Computed values

r2SCAN+rVV10 gives monoclinic Co₂TaTe₆ (C2/m) a d_interlayer (bulk) of 6.70 Å and a closest interlayer contact distance of 3.82 Å.